Simulation summary

We ran r2SCAN on TiZrAsP (space group P-6m2, #187) and found that its principal component of the electric field gradient at the zirconium site is -2.40 ×10²¹ V/m², its EFG asymmetry (Zr) is 0.00, its size of the Zr NMR quadrupolar coupling CQ is 10.2 MHz, its highest NQR transition frequency for Zr is 3.06 MHz, its principal component of the electric field gradient at the titanium site is -1.80 ×10²¹ V/m² and its EFG asymmetry (Ti) is 0.00.
We ran r2SCAN+rVV10 on single-layer ZrSe2 on a Ti3C2Cl2 electrode and found that its unrelaxed W_sep is 0.246 J/m2, its interlayer distance is 3.377 angstrom, its WF of the contact is 4.527 eV and its vacuum level shift on adding the 2D layer is 0.655 eV.
We ran r2SCAN on the (110) surface of A15 Zr3Au (space group Pm-3n) (ending in half a plane of Au over Zr) and found that its Au surface-atom displacement along the outward normal, referenced to the slab center is -0.33 angstrom.
We ran r2SCAN on Zn4VTi3 (space group Pmmm, #47) and found that its stiffness coefficient c44 is 75.1 GPa, its stiffness coefficient c55 is 113 GPa and its stiffness coefficient c66 is 111 GPa.
When ScInS3 (space group Fddd) (temperature: 300) is calculated with Boltzmann equation in the hybrid HSE06, the HSE06 lattice thermal conductivity κ_lat at 300 K, averaged over x, y and z is 1.25 W m⁻¹ K⁻¹, the lowest principal lattice thermal conductivity (LTC) at 300 K from an HSE06 phonon BTE calculation is 1.01 W m⁻¹ K⁻¹, the lattice thermal conductivity anisotropy ratio κ_max/κ_min at 300 K (BTE, HSE06) is 1.46, the average phonon linewidth-to-frequency ratio at 300 K from the Boltzmann transport equation with HSE06 is 5.56 % and the coherence (tunnelling) conductivity normalised to total κL at 300 K (HSE06 + BTE) is 28.92 %.
When GaMg2SbO6 (space group R3, #146) is calculated with r2SCAN (remark: signs depend on the cell's orientation), the d33 (SHG) is -2.96 pm/V, the d22 (SHG) is 1.18 pm/V, the d11 (SHG) is 0.60 pm/V and the d31 (SHG) is -0.47 pm/V.
We ran HSE06 on La13Gd3O24 (space group P1) and found that its calculated energy band gap is 5.05 eV.
When Cs3Ac2NpSe6 (space group C2/m) is calculated with r2SCAN+rVV10, the energy offset ΔE to the next same-spin valence band is 0.01 eV.